| crystal | symmetry | case | functional | result |
|---|---|---|---|---|
| AlPSe₂Te₂ | P1 | - | PBEsol | lowest Γ-point phonon frequency excluding acoustic modes (imaginary reported as negative) 50.33 cm^-1 |
| PSY₂ | P4/mmm | - | r²SCAN | bulk modulus B0 96 GPa |
| CeIrAlH2 | P63/mmc | neutral H vacancy, 30-atom cell | PBEsol | mean outward NN displacement Δr around the defect -0.059 Å; largest host-atom relaxation distance 0.059 Å |
| IrMg₆Pd₂ | P-3m1 | (0001) face, 8.5 Å thick film | optB86b-vdW | electron work function 3.22 eV |